Calculated properties

Compound & Space group & Theory & Result \\
\hline
TaScP2Cl2 & P-6m2 & r²SCAN+D3(BJ) & volume of the unit cell (Z = 1) 115.5 Å³ \\
CuZrSiP & P4/nmm & r2SCAN meta-GGA & unit cell volume (8 atoms) 121.7 Å³ \\
AlGa5P6 & R3 & PET-OMat-S (machine-learned potential) & unit-cell volume (hexagonal axes, Z = 3) 752.5 Å³ \\
Cu4FeAl3O8 & P-3m1 & r²SCAN+U & conventional cell volume 164.6 Å³; number of atoms in the cell 16 \\
Ca2Ge3O8 & C2/m & r2SCAN meta-GGA & unit-cell volume (Z = 2) 304.6 Å³; volume per atom 11.72 Å³ \\
SnNiTe3 & C2/m & r²SCAN+rVV10 & unit-cell volume (Z = 30) 4020 Å³ \\
Ca2TiSnSi2O10 & P-1 & HSE06 hybrid DFT & unit cell volume (16 atoms) 190.4 Å³ \\
YPt2Al & Pnma & r2SCAN meta-GGA & volume of the conventional unit cell 290.9 Å³; number of atoms in the cell 16 \\